Calculated properties

PBE run on Ti5SnN6 (space group C2/m) finished: unit cell volume (Z = 2) = 245.5 Å³
PBEsol run on RbBeSb (space group P-6m2) finished: unit cell volume (Z = 1) = 86.28 Å³